Computed values

r2SCAN+rVV10 run on mercury(II) hydroxide nitrate (space group #14) finished: m* of holes at 5° from the normal to (100) = 4.2 m_e, mh* (∥ b) = 15 m_e, effective hole mass along a direction tilted 5° from the c axis = 32 m_e
r2SCAN+rVV10 run on C₂H₆OS (space group #14) finished: m* of holes at 15° from the normal to (100) = 11 m_e, mh* (∥ b) = 36 m_e, effective hole mass along a direction tilted 15° from the c axis = 45 m_e
r2SCAN+rVV10 run on C₁₆H₁₂BrMnN₂O₃S (space group #2) finished: hole effective mass mh* at 2° from [100] = 1.5 m_e, effective hole mass along a direction tilted 18° from the c axis = 39 m_e
r2SCAN meta-GGA run on NaTbF4 (space group I41/amd) finished: effective mass of holes in the a–b plane = 4.5 m_e, m*h,∥c = 1.9 m_e
r2SCAN+rVV10 run on C₁₈H₁₅FO (space group #7) finished: hole effective mass mh* at 21° from [100] = 3.3 m_e, mh* (∥ b) = 4.4 m_e, hole effective mass mh* at 6° to the [101] axis = 12 m_e
r2SCAN+rVV10 run on C₁₀H₁₈N₈O₁₄U (space group #2) finished: effective mass of holes in the [111] direction = 9.6 m_e
r2SCAN meta-GGA run on ordered Na₁.₅Li₀.₅NpO₃ (space group #2) finished: valence-band hole effective mass at an angle of 17° to the reciprocal axis c* = 10 m_e
r2SCAN meta-GGA run on LaBO3 (space group Ama2) finished: hole mass along the a-axis = 0.51 m_e, mh* (∥ b) = 4.1 m_e, m*h,∥c = 4.6 m_e
r2SCAN+rVV10 run on thiourea (thiocarbamide) (space group #62) finished: m*h,∥c = 0.79 m_e, hole mass along the a-axis = 0.93 m_e
r2SCAN+rVV10 run on C12H11N3O5 (space group P21) finished: mh* (∥ b) = 1.6 m_e
r2SCAN+rVV10 run on C₁₄H₁₆N₂O₃S (space group #7) finished: mh* (∥ b) = 4.5 m_e, valence-band hole effective mass at an angle of 12° to the reciprocal axis c* = 16 m_e, hole effective mass mh* at 12° from [100] = 29 m_e
r2SCAN meta-GGA run on H₂O₃PRbSe (space group #8) finished: hole effective mass mh* at 7° from [100] = 3.2 m_e, mh* (∥ b) = 3.7 m_e, valence-band hole effective mass at an angle of 7° to the reciprocal axis c* = 14 m_e
r2SCAN+rVV10 run on BiRbSe₂ (space group #166) finished: effective mass of holes in the a–b plane = 0.94 m_e, m*h,∥c = 7.3 m_e
r2SCAN+U run on K11LiMn4O16 (space group I-42m) finished: effective mass of holes in the a–b plane = 33 m_e, m*h,∥c = 7.9 m_e
r2SCAN meta-GGA run on Na2AgPdO4 (space group P2/m) finished: mh* (∥ b) = 3.1 m_e, valence-band hole effective mass at an angle of 7° to the reciprocal axis c* = 4.3 m_e, hole effective mass mh* at 7° from [100] = 15 m_e
r2SCAN+rVV10 run on Ag₂Na₂NpTe₄ (space group #12) finished: mh* (∥ b) = 0.27 m_e, effective hole mass along a direction tilted 4° from the c axis = 1.9 m_e, m* of holes at 4° from the normal to (100) = 7.6 m_e
r2SCAN+rVV10 run on BaBr₈Li₂Th (space group #10) finished: hole effective mass mh* at 8° to the [101̄] axis = 1.3 m_e, hole effective mass mh* at 8° to the [101] axis = 14 m_e, mh* (∥ b) = 34 m_e
r2SCAN meta-GGA run on BaO₈Se₂Zn (space group #148) finished: effective mass of holes in the a–b plane = 4.2 m_e, m*h,∥c = 8.3 m_e
r2SCAN+U+rVV10 run on Br₅Cs₂Mn (space group #123) finished: effective mass of holes in the a–b plane = 0.84 m_e, m*h,∥c = 28 m_e
r2SCAN+U run on F₄FeZn (space group #65) finished: m*h,∥c = 7.5 m_e
r2SCAN+rVV10 run on Se₁₂Te₁₇ (space group #1) finished: hole effective mass mh* at 7° to the [11̄1̄] axis = 0.50 m_e, hole effective mass mh* at 20° to the [101] axis = 2.6 m_e, hole effective mass mh* at 11° to the [110] axis = 6.5 m_e
r2SCAN+rVV10 run on Cd4TeSe3 (space group Pmm2) finished: hole mass along the a-axis = 0.20 m_e, m*h,∥c = 1.1 m_e, mh* (∥ b) = 45 m_e
r2SCAN meta-GGA run on AlBa₄NbO₈ (space group #65) finished: hole mass along the a-axis = 0.98 m_e, m*h,∥c = 1.4 m_e, mh* (∥ b) = 9.6 m_e
r2SCAN+rVV10 run on Cs2FeSe2 (space group Ibam) finished: hole mass along the a-axis = 16 m_e, m*h,∥c = 45 m_e